Computed values

formula, symmetry, functional, unit cell volume [Å³], number of formula units Z
Cd4S3Te, Pmn2_1, PET-OMat-S (machine-learned potential), 455.1, 2